r²SCAN+rVV10 predicts that Hg(SeH)I (No. 160) has an E_above_hull of 79 meV/atom, a cohesive energy (E$_{coh}$) of 1.94 eV atom⁻¹, a total DOS at the Fermi energy of 0.006 per eV per atom, a bare electronic specific heat coefficient γ of 0.056 mJ/(mol K²), a crystal density of 5.99 g/cc and a formation energy with SOC of -0.130 eV atom⁻¹.
DFT-r2SCAN predicts that SrPa$_9$O$_{20}$ (No. 2) has an E_above_hull of 0.0 meV/atom, a cohesive energy (E$_{coh}$) of 7.73 eV atom⁻¹, a total DOS at the Fermi energy of 0.22 per eV per atom, a bare electronic specific heat coefficient γ of 15.6 mJ/(mol K²), a crystal density of 10.02 g/cc and a formation energy with SOC of -3.875 eV atom⁻¹.